Simulation summary

Within r²SCAN, LaCeGe4 [I-4m2] is found to have an energy above the convex hull of 26 meV atom⁻¹, an atomization energy per atom of 4.61 eV/atom, a density of states at the Fermi energy of 0.44 per eV per atom, a Sommerfeld parameter γ from the bare DOS at EF of 6.24 mJ/(mol K²) and a mass density of 6.66 g/cm³.
Hf3Zr2In [Cmmm] was studied in r²SCAN, where its energy above the convex hull equals 59 meV atom⁻¹, its atomization energy per atom equals 5.59 eV/atom, its density of states at the Fermi energy equals 1.05 per eV per atom, its Sommerfeld parameter γ from the bare DOS at EF equals 14.94 mJ/(mol K²), its mass density equals 10.34 g/cm³ and its formation energy with SOC equals -0.117 eV/atom.
Within r²SCAN, trigonal Al₂C₂TaZr₃ [P3m1] is found to have an energy above the convex hull of 73 meV atom⁻¹, an atomization energy per atom of 6.63 eV/atom, a density of states at the Fermi energy of 0.37 per eV per atom, a Sommerfeld parameter γ from the bare DOS at EF of 6.88 mJ/(mol K²), a mass density of 6.71 g/cm³ and a formation energy with SOC of -0.698 eV/atom.
Within r²SCAN, PrPdHg [P-62m] (remark: 4f levels left out) is found to have an energy above the convex hull of 0.0 meV atom⁻¹, a density of states at the Fermi energy of 0.67 per eV per atom, a Sommerfeld parameter γ from the bare DOS at EF of 4.77 mJ/(mol K²), a mass density of 10.71 g/cm³ and a formation energy with SOC of -0.763 eV/atom.
SrRu3O12 [R3c] was studied in r²SCAN, where its energy above the convex hull equals 127 meV atom⁻¹, its atomization energy per atom equals 4.46 eV/atom, its density of states at the Fermi energy equals 0.62 per eV per atom, its Sommerfeld parameter γ from the bare DOS at EF equals 23.5 mJ/(mol K²) and its mass density equals 3.05 g/cm³.
Within r²SCAN, tetragonal AgBa₂Ga₄In₃ [P4̄m2] is found to have an energy above the convex hull of 43 meV atom⁻¹, an atomization energy per atom of 3.00 eV/atom, a density of states at the Fermi energy of 0.33 per eV per atom, a Sommerfeld parameter γ from the bare DOS at EF of 7.8 mJ/(mol K²) and a mass density of 6.55 g/cm³.
Within r²SCAN, orthorhombic In₂Rh₃Sb [Cmcm] is found to have an energy above the convex hull of 111 meV atom⁻¹, an atomization energy per atom of 4.36 eV/atom, a density of states at the Fermi energy of 0.32 per eV per atom, a Sommerfeld parameter γ from the bare DOS at EF of 4.56 mJ/(mol K²), a mass density of 9.55 g/cm³ and a formation energy with SOC of -0.410 eV/atom.
monoclinic AuBi₂CuMg₂ [Pm] was studied in r²SCAN, where its energy above the convex hull equals 45 meV atom⁻¹, its atomization energy per atom equals 2.80 eV/atom, its density of states at the Fermi energy equals 0.15 per eV per atom, its Sommerfeld parameter γ from the bare DOS at EF equals 2.16 mJ/(mol K²), its mass density equals 8.75 g/cm³ and its formation energy with SOC equals -0.228 eV/atom.
Within r²SCAN, Sc3Nb2C4 [C2/m] is found to have an energy above the convex hull of 83 meV atom⁻¹, an atomization energy per atom of 6.81 eV/atom, a density of states at the Fermi energy of 0.38 per eV per atom, a Sommerfeld parameter γ from the bare DOS at EF of 8.01 mJ/(mol K²) and a mass density of 5.01 g/cm³.
monoclinic BaGeN [C2/m] was studied in r²SCAN, where its energy above the convex hull equals 77 meV atom⁻¹, its atomization energy per atom equals 4.20 eV/atom, its density of states at the Fermi energy equals 0.13 per eV per atom, its Sommerfeld parameter γ from the bare DOS at EF equals 0.93 mJ/(mol K²) and its mass density equals 5.32 g/cm³.
Within r2SCAN+rVV10, TiTe5 [Cmcm] is found to have an energy above the convex hull of 5 meV atom⁻¹, an atomization energy per atom of 3.32 eV/atom, a density of states at the Fermi energy of 0.11 per eV per atom, a Sommerfeld parameter γ from the bare DOS at EF of 1.62 mJ/(mol K²), a mass density of 5.94 g/cm³ and a formation energy with SOC of -0.405 eV/atom.
La2AuAl7 [P-4m2] was studied in r²SCAN, where its energy above the convex hull equals 38 meV atom⁻¹, its atomization energy per atom equals 4.16 eV/atom, its density of states at the Fermi energy equals 0.24 per eV per atom, its Sommerfeld parameter γ from the bare DOS at EF equals 5.7 mJ/(mol K²), its mass density equals 5.26 g/cm³ and its formation energy with SOC equals -0.527 eV/atom.
Within r²SCAN, tetragonal GePtSr [I4₁md] is found to have an energy above the convex hull of 47 meV atom⁻¹, an atomization energy per atom of 4.73 eV/atom, a density of states at the Fermi energy of 0.37 per eV per atom, a Sommerfeld parameter γ from the bare DOS at EF of 2.64 mJ/(mol K²), a mass density of 8.28 g/cm³ and a formation energy with SOC of -0.927 eV/atom.
Within r²SCAN, orthorhombic Au₂La₅Pd [Pbam] is found to have an energy above the convex hull of 52 meV atom⁻¹, an atomization energy per atom of 4.46 eV/atom, a density of states at the Fermi energy of 1.07 per eV per atom, a Sommerfeld parameter γ from the bare DOS at EF of 20.24 mJ/(mol K²), a mass density of 8.19 g/cm³ and a formation energy with SOC of -0.650 eV/atom.
monoclinic C₃CrMoY₂ [Cm] was studied in r²SCAN, where its energy above the convex hull equals 30 meV atom⁻¹, its atomization energy per atom equals 6.11 eV/atom, its density of states at the Fermi energy equals 0.41 per eV per atom, its Sommerfeld parameter γ from the bare DOS at EF equals 6.72 mJ/(mol K²) and its mass density equals 6.02 g/cm³.
cubic BiGa₃ [Pm3̄m] was studied in r²SCAN, where its energy above the convex hull equals 257 meV atom⁻¹, its atomization energy per atom equals 2.46 eV/atom, its density of states at the Fermi energy equals 0.44 per eV per atom, its Sommerfeld parameter γ from the bare DOS at EF equals 4.12 mJ/(mol K²), its mass density equals 7.70 g/cm³ and its formation energy with SOC equals 0.257 eV/atom.
tetragonal AuCaLa₂ [P4mm] was studied in r²SCAN, where its energy above the convex hull equals 77 meV atom⁻¹, its atomization energy per atom equals 3.75 eV/atom, its density of states at the Fermi energy equals 0.91 per eV per atom, its Sommerfeld parameter γ from the bare DOS at EF equals 8.56 mJ/(mol K²), its mass density equals 6.61 g/cm³ and its formation energy with SOC equals -0.415 eV/atom.
Within r²SCAN, orthorhombic NbWZr [Imma] is found to have an energy above the convex hull of 37 meV atom⁻¹, an atomization energy per atom of 6.73 eV/atom, a density of states at the Fermi energy of 1.01 per eV per atom, a Sommerfeld parameter γ from the bare DOS at EF of 7.14 mJ/(mol K²), a mass density of 10.56 g/cm³ and a formation energy with SOC of -0.022 eV/atom.
La12Fe5C15 [P-62m] was studied in r²SCAN, where its energy above the convex hull equals 6 meV atom⁻¹, its atomization energy per atom equals 6.03 eV/atom, its density of states at the Fermi energy equals 0.21 per eV per atom, its Sommerfeld parameter γ from the bare DOS at EF equals 15.7 mJ/(mol K²) and its mass density equals 6.28 g/cm³.
Within r²SCAN, tetragonal FeGe₄La₂Zn₂ [I4/mmm] is found to have an energy above the convex hull of 114 meV atom⁻¹, an atomization energy per atom of 3.90 eV/atom, a density of states at the Fermi energy of 0.34 per eV per atom, a Sommerfeld parameter γ from the bare DOS at EF of 7.20 mJ/(mol K²) and a mass density of 7.00 g/cm³.
monoclinic Cl₆Cu₂MnNa [C2/c] was studied in r2SCAN+U, where its energy above the convex hull equals 34 meV atom⁻¹, its density of states at the Fermi energy equals 0.51 per eV per atom, its Sommerfeld parameter γ from the bare DOS at EF equals 12.1 mJ/(mol K²) and its mass density equals 3.12 g/cm³.
Within r²SCAN, orthorhombic CoFe₃Pt₄ [Pmma] is found to have an energy above the convex hull of 23 meV atom⁻¹, an atomization energy per atom of 5.47 eV/atom, a density of states at the Fermi energy of 0.62 per eV per atom, a Sommerfeld parameter γ from the bare DOS at EF of 11.60 mJ/(mol K²), a mass density of 15.17 g/cm³ and a formation energy with SOC of -0.281 eV/atom.
Within r²SCAN, Y2AlSi2 [Immm] is found to have an energy above the convex hull of 0.0 meV atom⁻¹, an atomization energy per atom of 5.01 eV/atom, a density of states at the Fermi energy of 0.46 per eV per atom, a Sommerfeld parameter γ from the bare DOS at EF of 5.45 mJ/(mol K²) and a mass density of 4.26 g/cm³.
Cu5AlSi2 [Pbam] was studied in r²SCAN, where its energy above the convex hull equals 91 meV atom⁻¹, its atomization energy per atom equals 4.09 eV/atom, its density of states at the Fermi energy equals 0.26 per eV per atom, its Sommerfeld parameter γ from the bare DOS at EF equals 4.96 mJ/(mol K²) and its mass density equals 6.83 g/cm³.
Within r²SCAN, monoclinic CoScSi₂Zr [C2/m] is found to have an energy above the convex hull of 0.0 meV atom⁻¹, an atomization energy per atom of 5.62 eV/atom, a density of states at the Fermi energy of 0.43 per eV per atom, a Sommerfeld parameter γ from the bare DOS at EF of 5.10 mJ/(mol K²) and a mass density of 5.25 g/cm³.
cubic C₆Cr₂₁Fe₂ [Fm3̄m] was studied in r²SCAN, where its energy above the convex hull equals 119 meV atom⁻¹, its atomization energy per atom equals 4.31 eV/atom, its density of states at the Fermi energy equals 0.61 per eV per atom, its Sommerfeld parameter γ from the bare DOS at EF equals 41.8 mJ/(mol K²) and its mass density equals 7.20 g/cm³.
hexagonal GaHfRh [P6̄2m] was studied in r²SCAN, where its energy above the convex hull equals 0.0 meV atom⁻¹, its atomization energy per atom equals 5.75 eV/atom, its density of states at the Fermi energy equals 0.70 per eV per atom, its Sommerfeld parameter γ from the bare DOS at EF equals 4.95 mJ/(mol K²), its mass density equals 11.77 g/cm³ and its formation energy with SOC equals -0.875 eV/atom.
Within r²SCAN, Ca2NiSn8 [P4/mmm] is found to have an energy above the convex hull of 97 meV atom⁻¹, an atomization energy per atom of 3.41 eV/atom, a density of states at the Fermi energy of 0.36 per eV per atom, a Sommerfeld parameter γ from the bare DOS at EF of 9.3 mJ/(mol K²), a mass density of 6.61 g/cm³ and a formation energy with SOC of -0.240 eV/atom.
Gd2FeCoSi2 [P-4m2] was studied in r²SCAN, where its energy above the convex hull equals 59 meV atom⁻¹, its atomization energy per atom equals 5.05 eV/atom, its density of states at the Fermi energy equals 0.69 per eV per atom, its Sommerfeld parameter γ from the bare DOS at EF equals 9.72 mJ/(mol K²) and its mass density equals 7.47 g/cm³.
Within r²SCAN, Zr2Zn3Al [P63/mmc] is found to have an energy above the convex hull of 2 meV atom⁻¹, an atomization energy per atom of 3.67 eV/atom, a density of states at the Fermi energy of 0.34 per eV per atom, a Sommerfeld parameter γ from the bare DOS at EF of 4.80 mJ/(mol K²) and a mass density of 6.69 g/cm³.
tetragonal IrPt₂Rh [P4/nmm] was studied in r²SCAN, where its energy above the convex hull equals 11 meV atom⁻¹, its atomization energy per atom equals 6.00 eV/atom, its density of states at the Fermi energy equals 1.22 per eV per atom, its Sommerfeld parameter γ from the bare DOS at EF equals 11.52 mJ/(mol K²), its mass density equals 19.45 g/cm³ and its formation energy with SOC equals -0.014 eV/atom.
BiTiSe2 [P2/c] was studied in r²SCAN, where its energy above the convex hull equals 70 meV atom⁻¹, its atomization energy per atom equals 3.91 eV/atom, its density of states at the Fermi energy equals 0.50 per eV per atom, its Sommerfeld parameter γ from the bare DOS at EF equals 4.68 mJ/(mol K²), its mass density equals 6.94 g/cm³ and its formation energy with SOC equals -0.911 eV/atom.